Pb3(PO4)2 (C2/c) / r2SCAN / formation energy per atom: -2.07 eV per atom [experiment: formation enthalpy -620.3 kcal/mol (single crystal, 298 K)]
HfTiN (C2/m) / r2SCAN / formation energy per atom: -1.38 eV per atom